Simulation summary

When CsPO$_{2}$N$_{2}$H$_{4}$ in P4$_{3}$2$_{1}$2, No. 96 is calculated with r2SCAN meta-GGA, the C$_{V}$,m at 50 K is 40 J/(mol K), the C$_{V}$,m at 100 K is 66 J/(mol K), the C$_{V}$,m at 200 K is 99 J/(mol K), the C$_{V}$,m at 298 K is 127 J/(mol K), the C$_{V}$,m at 600 K is 176 J/(mol K) and the C$_{V}$,m at 1000 K is 204 J/(mol K). We ran r2SCAN meta-GGA on SrCaN$_{2}$ in C2/m, No. 12 and found that its C$_{V}$,m at 50 K is 16.0 J/(mol K), its C$_{V}$,m at 100 K is 43.6 J/(mol K), its C$_{V}$,m at 200 K is 74.0 J/(mol K), its C$_{V}$,m at 298 K is 84.8 J/(mol K), its C$_{V}$,m at 600 K is 94.4 J/(mol K) and its C$_{V}$,m at 1000 K is 97.6 J/(mol K).